First-principles data

BaBe₂N₂ (space group I4/mcm); r2SCAN+rVV10; density: 4.57 g/cm³; energy above competing phases: -108 meV/atom; cohesive energy: 5.11 eV/atom
PbSO₄ (lead(II) sulfate) (space group I4₁/a); r2SCAN meta-GGA; density: 6.34 g/cm³; energy above competing phases: 32 meV/atom; cohesive energy: 4.41 eV/atom [measured: PbSO4 (Pnma): cohesive energy 2390.4 kJ/mol (298.15 K, atomisation enthalpy at 298 K); PbSO4 (anglesite, Pnma): density 6.3 g/cm³ (specific gravity)]
YMgSn (space group I4/mmm); r2SCAN meta-GGA; density: 5.01 g/cm³; energy above competing phases: -65 meV/atom; states at Fermi level: 0.33 per eV per atom
Cr₂MnB₄ (space group Immm); r2SCAN meta-GGA; density: 5.86 g/cm³; energy above competing phases: 76 meV/atom; cohesive energy: 5.33 eV/atom; states at Fermi level: 0.41 per eV per atom
SbH₂SCl₃ (space group P2₁/m); r2SCAN+D4; density: 2.60 g/cm³; energy above competing phases: 2 meV/atom
CsNb₉Se₁₈ (space group P3̄m1); r2SCAN meta-GGA; density: 4.17 g/cm³; energy above competing phases: 68 meV/atom; cohesive energy: 4.72 eV/atom; states at Fermi level: 0.28 per eV per atom
Ba₄Ni₃C₁₈ (space group P3̄m1); r2SCAN+rVV10; density: 4.67 g/cm³; energy above competing phases: 20 meV/atom; cohesive energy: 6.62 eV/atom; states at Fermi level: 0.27 per eV per atom
LaCrS₃ (space group Pnma); r2SCAN meta-GGA; density: 4.64 g/cm³; cohesive energy: 5.03 eV/atom [measured: LaCrS3 (monoclinic, P21/c): density 4.22 g/cm³ (single crystal, X-ray density)]
NaHgPO₄ (space group Cmcm); r2SCAN meta-GGA; density: 5.95 g/cm³; energy above competing phases: -29 meV/atom; cohesive energy: 4.22 eV/atom
MnCo₂B (space group Cmcm); r2SCAN meta-GGA; density: 7.80 g/cm³; energy above competing phases: 21 meV/atom; cohesive energy: 4.98 eV/atom; states at Fermi level: 0.45 per eV per atom
KSi₃AsS₅ (space group P1); r2SCAN meta-GGA; density: 2.54 g/cm³; cohesive energy: 4.01 eV/atom
CsCaScTe₃ (space group Cmcm); DFT (PBE); density: 3.95 g/cm³; energy above competing phases: 25 meV/atom; cohesive energy: 3.66 eV/atom